{"compound": "HfY2N3", "space_group": "P-3m1", "method": "r2SCAN meta-GGA", "resistivity times mean free path, ρλ (along c) [10⁻¹⁶ Ω m²]": 20.31}
{"compound": "Pd4Ti", "space_group": "I4/m", "system": "fixed TiCu4 cell", "method": "r2SCAN meta-GGA", "resistivity times mean free path, ρλ (along c) [10⁻¹⁶ Ω m²]": 11.24}